First-principles data

At the HSE06 + SOC level, holes in dibarium trisilicate (Ba₂Si₃O₈) (P2₁/c) (remark: The holes are so heavy that they may hop rather than move in bands, which the calculation assumes) shows a maximum power factor divided by relaxation time at 300 K of 0.93 ×10¹⁰ W/(m K² s), a maximum power factor divided by relaxation time at 600 K of 1.2 ×10¹⁰ W/(m K² s) and a maximum power factor divided by relaxation time at 900 K of 1.4 ×10¹⁰ W/(m K² s).
According to r²SCAN + SOC, electron carriers in KTiPSe₅ (C2/m) (remark: The undoped crystal's own electrons and holes change the coefficient by 10 μV/K or more up to 10¹⁹ per cm³ at 900 K, and the second set's often at heavier doping and lower temperature too. Those values hang on the gap, and on giving electrons and holes the same relaxation time. r2SCAN usually makes a gap too narrow. HSE06 gives these bands a gap of 1.63 eV) has a maximum power factor divided by relaxation time at 300 K of 9.2 ×10¹⁰ W/(m K² s), a maximum power factor divided by relaxation time at 600 K of 11 ×10¹⁰ W/(m K² s) and a maximum power factor divided by relaxation time at 900 K of 11 ×10¹⁰ W/(m K² s).